Niobium on the copper site in Cu6 Nb1 Te8 V1 (space group P-42m) (atomic position 2e: 0.5, 0, 0) was studied in r2SCAN+rVV10 with HSE06 band edges (remark: further charges may be stable), where its no. of unpaired electrons for defect charge +1 equals 1, its no. of unpaired electrons for defect charge 0 equals 2 and its no. of unpaired electrons for defect charge -1 equals 1.
Within r2SCAN with HSE06 band edges, a tellurium vacancy in Al1 O6 Sc1 Te1 (space group P-31c) (remark: further charges may be stable) is found to have a no. of unpaired electrons for defect charge +4 of 0.00, a no. of unpaired electrons for defect charge +2 of 2, a no. of unpaired electrons for defect charge +1 of 1, a no. of unpaired electrons for defect charge 0 of 0.00, a no. of unpaired electrons for defect charge -1 of 1 and a no. of unpaired electrons for defect charge -2 of 0.00.
Within r2SCAN+rVV10 with HSE06 band edges, a zinc vacancy in hexagonal zinc telluride (space group P63mc) is found to have a no. of unpaired electrons for defect charge -1 of 1 and a no. of unpaired electrons for defect charge -2 of 0.00.
Within r2SCAN with HSE06 band edges, a niobium dopant on a hafnium site in Hf3 O8 Zr1 (space group P1) (Wyckoff position 1a (0, 0.5, 0.44)) is found to have a no. of unpaired electrons for defect charge +1 of 0.00, a no. of unpaired electrons for defect charge 0 of 1 and a no. of unpaired electrons for defect charge -1 of 2.
A zirconium dopant on an yttrium site in O6 Sc3 Y1 (space group P21/m) was studied in r2SCAN with HSE06 band edges (remark: further charges may be stable), where its no. of unpaired electrons for defect charge +1 equals 0.00 and its no. of unpaired electrons for defect charge 0 equals 1.
Within r2SCAN with HSE06 band edges, Fe on Zn's site in ZnAlPSe (space group R3m) (remark: further charges may be stable) is found to have a no. of unpaired electrons for defect charge +1 of 5, a no. of unpaired electrons for defect charge 0 of 4 and a no. of unpaired electrons for defect charge -1 of 3.
A zirconium dopant on an yttrium site in Cu1 Te2 Y1 (space group P3m1) was studied in r2SCAN+rVV10 with HSE06 band edges, where its no. of unpaired electrons for defect charge +1 equals 0.00 and its no. of unpaired electrons for defect charge 0 equals 1.
Zn on N's site in Ba2ZnN2 (space group I4/mmm) was studied in r2SCAN with HSE06 band edges (remark: further charges may be stable), where its no. of unpaired electrons for defect charge +3 equals 0.00, its no. of unpaired electrons for defect charge +2 equals 1, its no. of unpaired electrons for defect charge +1 equals 0.00 and its no. of unpaired electrons for defect charge 0 equals 1.
A europium dopant on a lead site in PZT 20/80 (space group Cmm2) (atomic position 4e: 0, 0.2, -0.01) was studied in r2SCAN with HSE06 band edges, where its no. of unpaired electrons for defect charge +1 equals 6 and its no. of unpaired electrons for defect charge 0 equals 7.
Within r2SCAN with HSE06 band edges, an indium vacancy in F4 In1 Sc1 (space group C2/c) is found to have a no. of unpaired electrons for defect charge +1 of 0.00, a no. of unpaired electrons for defect charge 0 of 1 and a no. of unpaired electrons for defect charge -1 of 0.00.
Within r2SCAN with HSE06 band edges, an oxygen vacancy in barium metaniobate (space group Pbam) (Wyckoff position 4g (0.09, 0.35, 0)) (remark: further charges may be stable) is found to have a no. of unpaired electrons for defect charge +2 of 0.00 and a no. of unpaired electrons for defect charge +1 of 1.
A native chlorine interstitial in Au1 Cl1 O3 Se1 (space group P-1) was studied in r2SCAN+rVV10 with HSE06 band edges, where its no. of unpaired electrons for defect charge +1 equals 0.00, its no. of unpaired electrons for defect charge 0 equals 1 and its no. of unpaired electrons for defect charge -1 equals 0.00.
Si on Al's site in CuAlBr4 (space group P-42c) was studied in r2SCAN+rVV10 with HSE06 band edges, where its no. of unpaired electrons for defect charge +1 equals 0.00, its no. of unpaired electrons for defect charge 0 equals 1 and its no. of unpaired electrons for defect charge -1 equals 0.00.
Within r2SCAN with HSE06 band edges, a zirconium vacancy in m-zirconia is found to have a no. of unpaired electrons for defect charge +1 of 1, a no. of unpaired electrons for defect charge 0 of 0.00 and a no. of unpaired electrons for defect charge -1 of 1.
A native oxygen interstitial in rutile tin dioxide was studied in r2SCAN with HSE06 band edges, where its no. of unpaired electrons for defect charge +2 equals 0.00, its no. of unpaired electrons for defect charge +1 equals 1 and its no. of unpaired electrons for defect charge 0 equals 0.00.
Within r2SCAN+rVV10 with HSE06 band edges, a native fluorine interstitial in F8 Nb2 O1 (space group P2/c) is found to have a no. of unpaired electrons for defect charge +1 of 0.00, a no. of unpaired electrons for defect charge 0 of 1 and a no. of unpaired electrons for defect charge -1 of 0.00.